First-principles data

[DFT (r2SCAN)] Sc4AsTe3 in No. 65: 50 K vibrational entropy = 35.2 J/(mol K), 100 K vibrational entropy = 107.2 J/(mol K), 200 K vibrational entropy = 219.2 J/(mol K), 298 K vibrational entropy = 293.6 J/(mol K), 600 K vibrational entropy = 428.8 J/(mol K), 1000 K vibrational entropy = 530.4 J/(mol K)
[DFT (r2SCAN)] AgMgF3 in No. 62: 50 K vibrational entropy = 15.5 J/(mol K), 100 K vibrational entropy = 45.0 J/(mol K), 200 K vibrational entropy = 98.0 J/(mol K), 298 K vibrational entropy = 138.0 J/(mol K), 600 K vibrational entropy = 218.5 J/(mol K), 1000 K vibrational entropy = 281.0 J/(mol K)
[DFT (r2SCAN)] Cs4Pa3O10 in I4/mmm: 50 K vibrational entropy = 61 J/(mol K), 100 K vibrational entropy = 175 J/(mol K), 200 K vibrational entropy = 374 J/(mol K), 298 K vibrational entropy = 517 J/(mol K), 600 K vibrational entropy = 796 J/(mol K), 1000 K vibrational entropy = 1006 J/(mol K)
[r2SCAN+U] Ca2MnSbO6 in No. 11: 50 K vibrational entropy = 8 J/(mol K), 100 K vibrational entropy = 40 J/(mol K), 200 K vibrational entropy = 119 J/(mol K), 298 K vibrational entropy = 190 J/(mol K), 600 K vibrational entropy = 341 J/(mol K), 1000 K vibrational entropy = 463 J/(mol K)
[DFT (r2SCAN)] BaMnSi2S6 in No. 15: 50 K vibrational entropy = 32 J/(mol K), 100 K vibrational entropy = 94 J/(mol K), 200 K vibrational entropy = 204 J/(mol K), 298 K vibrational entropy = 286 J/(mol K), 600 K vibrational entropy = 447 J/(mol K), 1000 K vibrational entropy = 572 J/(mol K)
[DFT (r2SCAN)] PrSF in No. 129: 50 K vibrational entropy = 5.7 J/(mol K), 100 K vibrational entropy = 23.1 J/(mol K), 200 K vibrational entropy = 58.5 J/(mol K), 298 K vibrational entropy = 84.3 J/(mol K), 600 K vibrational entropy = 134.1 J/(mol K), 1000 K vibrational entropy = 171.9 J/(mol K)
[DFT (r2SCAN)] Li3AmSb2 in No. 164: 50 K vibrational entropy = 29.4 J/(mol K), 100 K vibrational entropy = 76.8 J/(mol K), 200 K vibrational entropy = 151.2 J/(mol K), 298 K vibrational entropy = 204.0 J/(mol K), 600 K vibrational entropy = 303.6 J/(mol K), 1000 K vibrational entropy = 378.6 J/(mol K)
[r2SCAN+rVV10] MnPSe3 (manganese selenophosphate) in No. 148: 50 K vibrational entropy = 22.5 J/(mol K), 100 K vibrational entropy = 64.5 J/(mol K), 200 K vibrational entropy = 128.5 J/(mol K), 298 K vibrational entropy = 172.5 J/(mol K), 600 K vibrational entropy = 255.5 J/(mol K), 1000 K vibrational entropy = 318.0 J/(mol K)
[DFT (r2SCAN)] V3Ga2N in No. 213: 50 K vibrational entropy = 4.8 J/(mol K), 100 K vibrational entropy = 30.0 J/(mol K), 200 K vibrational entropy = 89.4 J/(mol K), 298 K vibrational entropy = 136.8 J/(mol K), 600 K vibrational entropy = 232.2 J/(mol K), 1000 K vibrational entropy = 306.6 J/(mol K)
[r2SCAN+rVV10] Sb8Te9 in R-3m: 50 K vibrational entropy = 163 J/(mol K), 100 K vibrational entropy = 381 J/(mol K), 200 K vibrational entropy = 651 J/(mol K), 298 K vibrational entropy = 816 J/(mol K), 600 K vibrational entropy = 1110 J/(mol K), 1000 K vibrational entropy = 1326 J/(mol K)
[DFT (r2SCAN)] Sr4N2HBr in No. 166: 50 K vibrational entropy = 25.6 J/(mol K), 100 K vibrational entropy = 83.2 J/(mol K), 200 K vibrational entropy = 175.2 J/(mol K), 298 K vibrational entropy = 241.6 J/(mol K), 600 K vibrational entropy = 371.2 J/(mol K), 1000 K vibrational entropy = 470.4 J/(mol K)
[DFT (r2SCAN)] L12 MnPt3: 50 K vibrational entropy = 16.0 J/(mol K), 100 K vibrational entropy = 53.6 J/(mol K), 200 K vibrational entropy = 110.8 J/(mol K), 298 K vibrational entropy = 148.4 J/(mol K), 600 K vibrational entropy = 216.4 J/(mol K), 1000 K vibrational entropy = 267.2 J/(mol K)
[r2SCAN+U] BiNi2InO6 in No. 146: 50 K vibrational entropy = 11 J/(mol K), 100 K vibrational entropy = 44 J/(mol K), 200 K vibrational entropy = 125 J/(mol K), 298 K vibrational entropy = 196 J/(mol K), 600 K vibrational entropy = 349 J/(mol K), 1000 K vibrational entropy = 471 J/(mol K)
[r2SCAN+U] CuMn2CrO6 in No. 1: 50 K vibrational entropy = 5 J/(mol K), 100 K vibrational entropy = 28 J/(mol K), 200 K vibrational entropy = 95 J/(mol K), 298 K vibrational entropy = 161 J/(mol K), 600 K vibrational entropy = 310 J/(mol K), 1000 K vibrational entropy = 431 J/(mol K)
[r2SCAN+U] MnGa4O8 in No. 12: 50 K vibrational entropy = 8 J/(mol K), 100 K vibrational entropy = 42 J/(mol K), 200 K vibrational entropy = 130 J/(mol K), 298 K vibrational entropy = 213 J/(mol K), 600 K vibrational entropy = 400 J/(mol K), 1000 K vibrational entropy = 558 J/(mol K)
[DFT (r2SCAN)] Cu4In3AlSe8 in P1: 50 K vibrational entropy = 93 J/(mol K), 100 K vibrational entropy = 240 J/(mol K), 200 K vibrational entropy = 462 J/(mol K), 298 K vibrational entropy = 610 J/(mol K), 600 K vibrational entropy = 882 J/(mol K), 1000 K vibrational entropy = 1083 J/(mol K)